Computed values

| formula | space group | theory | single-crystal elastic constant C44 [GPa] | single-crystal elastic constant C55 [GPa] | single-crystal elastic constant C66 [GPa] |
|---|---|---|---|---|---|
| WCoIr₂ | Cmcm, orthorhombic | DFT-r2SCAN | 125 | 142 | 145 |